Within r²SCAN with the coupling to phonons, Li5Sr3Ag2 [P4/mbm] is found to have a Sommerfeld coefficient γ in r2SCAN, with any correction for spin-orbit coupling of 15.28 mJ/(mol K²).
Within Eliashberg theory (on r²SCAN's linear response, with PBEsol's spin-orbit correction), Zr3Te2 [No. 139] is found to have a Sommerfeld coefficient γ in r2SCAN, with any correction for spin-orbit coupling of 5.82 mJ/(mol K²), a superconducting temperature by anisotropic Eliashberg theory in r2SCAN, with any correction for spin-orbit coupling of 0.3 K, an electron-phonon coupling λ in r2SCAN, with any correction for spin-orbit coupling of 0.33, a superconducting temperature by isotropic Eliashberg theory in r2SCAN, with any correction for spin-orbit coupling of 0.0 K, a product of λ and the phonons' mean square energy of 68.5 meV² and a logarithmic mean energy of the phonons that couple in r2SCAN, with any correction for spin-orbit coupling of 12.1 meV.
Within r²SCAN with the coupling to phonons, LiAlB4 [No. 191] (spin-orbit: if heavy) is found to have a Sommerfeld coefficient γ in r2SCAN, with any correction for spin-orbit coupling of 4.68 mJ/(mol K²).
CuS2 [Pa-3] (spin-orbit: if heavy) was studied in r²SCAN with the coupling to phonons, where its Sommerfeld coefficient γ in r2SCAN, with any correction for spin-orbit coupling equals 5.18 mJ/(mol K²).
Within r²SCAN with the coupling to phonons, Sc5AsS4 [No. 71] is found to have a Sommerfeld coefficient γ in r2SCAN, with any correction for spin-orbit coupling of 18.35 mJ/(mol K²).
Within r²SCAN with the coupling to phonons, Ti2CO [No. 166] (spin-orbit: if heavy) is found to have a Sommerfeld coefficient γ in r2SCAN, with any correction for spin-orbit coupling of 5.61 mJ/(mol K²).
Ba2PtCu [R3m] was studied in Eliashberg theory (on r²SCAN's linear response, with PBEsol's spin-orbit correction), where its Sommerfeld coefficient γ in r2SCAN, with any correction for spin-orbit coupling equals 11.93 mJ/(mol K²), its superconducting temperature by anisotropic Eliashberg theory in r2SCAN, with any correction for spin-orbit coupling equals 0.0 K, its electron-phonon coupling λ equals 0.33, its superconducting temperature by isotropic Eliashberg theory equals 0.0 K, its product of λ and the phonons' mean square energy in r2SCAN, with any correction for spin-orbit coupling equals 33 meV² and its logarithmic mean energy of the phonons that couple in r2SCAN, with any correction for spin-orbit coupling equals 7.9 meV.
Y2MgNi2 [P4/mbm] (spin-orbit: if heavy) was studied in r²SCAN with the coupling to phonons, where its Sommerfeld coefficient γ in r2SCAN, with any correction for spin-orbit coupling equals 11.22 mJ/(mol K²).
BaAlGe [No. 194] (spin-orbit: if heavy) was studied in r²SCAN with the coupling to phonons, where its Sommerfeld coefficient γ in r2SCAN, with any correction for spin-orbit coupling equals 7.41 mJ/(mol K²).
Within r²SCAN with the coupling to phonons, Sc8CO7 [No. 225] (spin-orbit: if heavy) is found to have a Sommerfeld coefficient γ in r2SCAN, with any correction for spin-orbit coupling of 21.45 mJ/(mol K²).
Within r²SCAN with the coupling to phonons, hexagonal Pd2Ge [No. 189] is found to have a Sommerfeld coefficient γ in r2SCAN, with any correction for spin-orbit coupling of 1.92 mJ/(mol K²).
Zr4BN3 [No. 221] was studied in r²SCAN with the coupling to phonons, where its Sommerfeld coefficient γ in r2SCAN, with any correction for spin-orbit coupling equals 8.80 mJ/(mol K²).
Ba5O4 [No. 71] (spin-orbit: if heavy) was studied in r²SCAN with the coupling to phonons, where its Sommerfeld coefficient γ in r2SCAN, with any correction for spin-orbit coupling equals 9.95 mJ/(mol K²).
PdPtSi2 [No. 11] was studied in Eliashberg theory (on r²SCAN's linear response, with PBEsol's spin-orbit correction), where its Sommerfeld coefficient γ in r2SCAN, with any correction for spin-orbit coupling equals 3.18 mJ/(mol K²), its superconducting temperature by anisotropic Eliashberg theory in r2SCAN, with any correction for spin-orbit coupling equals 0.2 K, its electron-phonon coupling λ equals 0.37, its superconducting temperature by isotropic Eliashberg theory equals 0.1 K, its London penetration depth without defects in r2SCAN, with any correction for spin-orbit coupling equals 47 nm and its coherence length without defects equals 5101 nm.
ScCoB4 [No. 65] (spin-orbit: if heavy) was studied in r²SCAN with the coupling to phonons, where its Sommerfeld coefficient γ in r2SCAN, with any correction for spin-orbit coupling equals 4.81 mJ/(mol K²).
Within Eliashberg theory (on r²SCAN's linear response, with PBEsol's spin-orbit correction), TiTe4 [No. 124] is found to have a Sommerfeld coefficient γ in r2SCAN, with any correction for spin-orbit coupling of 6.29 mJ/(mol K²), a superconducting temperature by anisotropic Eliashberg theory in r2SCAN, with any correction for spin-orbit coupling of 0.0 K, an electron-phonon coupling λ of 0.38, a superconducting temperature by isotropic Eliashberg theory of 0.0 K, a product of λ and the phonons' mean square energy in r2SCAN, with any correction for spin-orbit coupling of 78 meV² and a logarithmic mean energy of the phonons that couple in r2SCAN, with any correction for spin-orbit coupling of 10.1 meV.
NbW3Mo2 [Imma] was studied in Eliashberg theory (on r²SCAN's linear response, with PBEsol's spin-orbit correction), where its Sommerfeld coefficient γ in r2SCAN, with any correction for spin-orbit coupling equals 7.24 mJ/(mol K²), its superconducting temperature by anisotropic Eliashberg theory in r2SCAN, with any correction for spin-orbit coupling equals 0.0 K, its electron-phonon coupling λ equals 0.24, its superconducting temperature by isotropic Eliashberg theory equals 0.0 K, its product of λ and the phonons' mean square energy in r2SCAN, with any correction for spin-orbit coupling equals 129 meV² and its logarithmic mean energy of the phonons that couple in r2SCAN, with any correction for spin-orbit coupling equals 21.1 meV.
Within Eliashberg theory (on r²SCAN's linear response, with PBEsol's spin-orbit correction), Mg3TaIr4 [No. 123] is found to have a Sommerfeld coefficient γ in r2SCAN, with any correction for spin-orbit coupling of 4.31 mJ/(mol K²), a superconducting temperature by anisotropic Eliashberg theory in r2SCAN, with any correction for spin-orbit coupling of 0.0 K, an electron-phonon coupling λ of 0.10, a superconducting temperature by isotropic Eliashberg theory of 0.0 K, a product of λ and the phonons' mean square energy in r2SCAN, with any correction for spin-orbit coupling of 40 meV² and a logarithmic mean energy of the phonons that couple in r2SCAN, with any correction for spin-orbit coupling of 15.4 meV.
Mg6NiRh5 [No. 71] was studied in r²SCAN with the coupling to phonons, where its Sommerfeld coefficient γ in r2SCAN, with any correction for spin-orbit coupling equals 14.13 mJ/(mol K²).
Within r²SCAN with the coupling to phonons, Y2Sc2O [No. 123] is found to have a Sommerfeld coefficient γ in r2SCAN, with any correction for spin-orbit coupling of 18.87 mJ/(mol K²).
Ba5YO6 [No. 12] was studied in r²SCAN with the coupling to phonons, where its Sommerfeld coefficient γ in r2SCAN, with any correction for spin-orbit coupling equals 6.42 mJ/(mol K²).
Ti4GaAl5 [No. 83] was studied in r²SCAN with the coupling to phonons, where its Sommerfeld coefficient γ in r2SCAN, with any correction for spin-orbit coupling equals 17.60 mJ/(mol K²).
SrAu2Al2 [No. 129] was studied in Eliashberg theory (on r²SCAN's linear response, with PBEsol's spin-orbit correction), where its Sommerfeld coefficient γ in r2SCAN, with any correction for spin-orbit coupling equals 7.90 mJ/(mol K²), its superconducting temperature by anisotropic Eliashberg theory in r2SCAN, with any correction for spin-orbit coupling equals 1.0 K, its electron-phonon coupling λ equals 0.54, its superconducting temperature by isotropic Eliashberg theory equals 0.9 K, its London penetration depth without defects in r2SCAN, with any correction for spin-orbit coupling equals 53 nm and its coherence length without defects in r2SCAN, with any correction for spin-orbit coupling equals 606 nm.
Within r²SCAN with the coupling to phonons, Y8C3OS4 [No. 166] is found to have a Sommerfeld coefficient γ in r2SCAN, with any correction for spin-orbit coupling of 10.08 mJ/(mol K²).
TaNb5Sn2 [No. 132] was studied in Eliashberg theory (on r²SCAN's linear response, with PBEsol's spin-orbit correction), where its Sommerfeld coefficient γ in r2SCAN, with any correction for spin-orbit coupling equals 58.89 mJ/(mol K²), its superconducting temperature by anisotropic Eliashberg theory in r2SCAN, with any correction for spin-orbit coupling equals 18.1 K, its electron-phonon coupling λ equals 1.58, its superconducting temperature by isotropic Eliashberg theory equals 17.6 K, its spread of the superconducting gap over the Fermi surface in r2SCAN, with any correction for spin-orbit coupling equals 36 % and its London penetration depth without defects in r2SCAN, with any correction for spin-orbit coupling equals 105 nm.
Sc3ZrN4 [No. 65] was studied in r²SCAN with the coupling to phonons, where its Sommerfeld coefficient γ in r2SCAN, with any correction for spin-orbit coupling equals 3.66 mJ/(mol K²).